Crystal; Space group; Functional; Remark; Result
GeO4Zr; Cmmm; SevenNet-l3i5 (machine-learned potential); -; "cell volume V 138.5 Å³; number of formula units Z 2"
Ge2P2S6; Pc; r²SCAN+rVV10; -; "conventional cell volume 456.0 Å³; number of atoms in the cell 20"
Al2GaN3; P3m1; DFT-PBE; -; "volume of the conventional unit cell 66.12 Å³; number of formula units Z 1"
Mg2OSc6; Fm-3m; MACE-MPA-0 (machine-learned potential); -; "conventional cell volume 760.0 Å³; number of atoms in the cell 36; volume per atom 21.11 Å³"
BiRh6Sn5; P-6; DFT-r2SCAN; -; "unit-cell volume 238.0 Å³; number of atoms in the cell 12; volume per atom 19.83 Å³"
As4Ba2CdFe3; P4/nmm; DFT-PBEsol; -; unit cell volume (Z = 2) 402.8 Å³
half-Heusler PtSnTi; -; r²SCAN+rVV10; -; "unit cell volume 234.7 Å³; number of formula units Z 4"
AgC4N4Ni; Cmcm; BEEF-vdW; doubtful: it relaxed to a cell whose proportions differ from the given one's by over 8%; unit cell volume (Z = 4) 742.8 Å³